First-principles data

[CHGNet 0.3.0 (machine-learned potential)] NbAs (I41md), +1% biaxial strain in the (110) plane: lowest Γ-point phonon frequency excluding acoustic modes (imaginary reported as negative) = 74.85 cm^-1
[HSE06 hybrid DFT] Pd3Pt2 (I4/mmm), +1.5% biaxial (110) strain at constant perpendicular cell length: lowest Γ-point phonon frequency excluding acoustic modes (imaginary reported as negative) = 56.04 cm^-1